We ran HSE06 on a B_Al-V_Al pair in AlN (remark: B_Al–v_Al can rearrange into a lower defect; shallow levels aren't counted) and found that its lowest stable charge is -3 e. We ran HSE06 on a S_C-Cᵢ pair in 4H-SiC (remark: S_C–C_i(-1) has rearranged away from the named sites; shallow levels aren't counted) and found that its lowest stable charge is -1 e. We ran HSE06 on the Be_In defect in bixbyite In₂O₃ (remark: shallow levels aren't counted) and found that its lowest stable charge is -1 e.